{"formula": "intermetallic PdCuAg₁₄", "sg": "#38", "xc": "DFT-r2SCAN", "conventional cell volume (32 atoms) [Å³]": 537.6, "volume per atom [Å³]": 16.80}
{"formula": "rubidium yttrium zinc telluride RbYZnTe₃", "sg": "#63", "xc": "DFT-PBE", "conventional cell volume (Z = 4) [Å³]": 860.2}
{"formula": "intermetallic BaMgGa", "sg": "#189", "xc": "DFT-r2SCAN", "conventional cell volume (Z = 3) [Å³]": 274.0}
{"formula": "SrIn2O4", "sg": "Pnma", "xc": "r2SCAN+rVV10", "conventional cell volume (Z = 4) [Å³]": 368.2}
{"formula": "iron cobalt boride Fe₃CoB₂", "sg": "#42", "xc": "MACE-MPA-0 (machine-learned potential)", "conventional cell volume (Z = 4) [Å³]": 213.8}
{"formula": "LaHg2", "sg": "P6/mmm", "xc": "DFT-r2SCAN", "conventional cell volume [Å³]": 79.62, "number of formula units Z": 1, "volume per atom [Å³]": 26.54}
{"formula": "Fr₃AuPo", "sg": "#176", "xc": "r2SCAN+rVV10", "conventional cell volume (10 atoms) [Å³]": 497.3}
{"formula": "intermetallic TaNiAl₆", "sg": "#5", "xc": "DFT-PBEsol", "conventional cell volume [Å³]": 714.7, "number of formula units Z": 6, "volume per atom [Å³]": 14.89}
{"formula": "Ti2VO6", "sg": "P42/mnm", "xc": "DFT-PBE", "conventional cell volume (18 atoms) [Å³]": 187.9, "volume per atom [Å³]": 10.44}
{"formula": "Ca₂Mg₂AsSe₂Cl", "sg": "#44", "xc": "vdW-DF3-opt1", "conventional cell volume [Å³]": 368.4, "number of formula units Z": 2, "volume per atom [Å³]": 23.02}
{"formula": "rubidium barium antimonide RbBaSb", "sg": "#216", "xc": "DFT-PBEsol", "conventional cell volume [Å³]": 567.0, "number of formula units Z": 4, "volume per atom [Å³]": 47.25}
{"formula": "CoPt3", "sg": "Pm-3m", "xc": "DFT-r2SCAN", "conventional cell volume [Å³]": 57.98, "number of formula units Z": 1}
{"formula": "silver zinc hydride AgZnH₃", "sg": "#221", "xc": "PET-OMat-S (machine-learned potential)", "conventional cell volume [Å³]": 48.62, "number of formula units Z": 1, "volume per atom [Å³]": 9.723}
{"formula": "Pb₄SSe₂Te", "sg": "#66", "xc": "GFN1-xTB (tight binding)", "conventional cell volume [Å³]": 844.0, "number of formula units Z": 4}
{"formula": "intermetallic LaNiCd", "sg": "#189", "xc": "DFT-r2SCAN", "conventional cell volume [Å³]": 198.3, "number of formula units Z": 3}
{"formula": "Ge₆SSe₃Te₂", "sg": "#6", "xc": "PET-OMAD-S (machine-learned potential)", "conventional cell volume (Z = 1) [Å³]": 275.3, "volume per atom [Å³]": 22.94}
{"formula": "TaGe", "sg": "F-43m", "xc": "SCAN", "conventional cell volume (Z = 4) [Å³]": 193.0}
{"formula": "CaCdMgSi2", "sg": "I-4m2", "xc": "TPSS", "conventional cell volume [Å³]": 214.0, "number of atoms in the cell": 10}
{"formula": "K2CeTa5O15", "sg": "P4/mbm", "xc": "r2SCAN+U", "conventional cell volume [Å³]": 621.0, "number of formula units Z": 2, "volume per atom [Å³]": 13.50}
{"formula": "GaVCGe", "sg": "#156", "xc": "PET-OMat-S (machine-learned potential)", "conventional cell volume [Å³]": 124.3, "number of formula units Z": 2}
{"formula": "intermetallic Hf₂Co₂Zn", "sg": "#127", "xc": "PET-OMat-S (machine-learned potential)", "conventional cell volume [Å³]": 156.8, "number of atoms in the cell": 10}
{"formula": "NaGaAsH", "sg": "#186", "xc": "MACE-MPA-0 (machine-learned potential)", "conventional cell volume (Z = 2) [Å³]": 152.3}
{"formula": "intermetallic Ca₃Au₈", "sg": "#229", "xc": "DFT-PBEsol", "conventional cell volume [Å³]": 948.7, "number of formula units Z": 4, "volume per atom [Å³]": 21.56}
{"formula": "intermetallic CaCu₂Ga₃", "sg": "#191", "xc": "DFT-PBEsol", "conventional cell volume [Å³]": 98.19, "number of formula units Z": 1, "volume per atom [Å³]": 16.36}